{"compound": "Zn2SiS4", "space_group": "P-42m", "method": "r2SCANh", "cell volume V (7 atoms) [Å³]": 141.1}